DFT results

Calculations on In6Cu3TlGeTe13 in R3 with r2SCAN+rVV10 yield a net magnetic moment per formula unit of 0.00 μB.
With r2SCAN, we obtain for AlGe in F-43m a total magnetic moment of 0.00 μB/formula unit.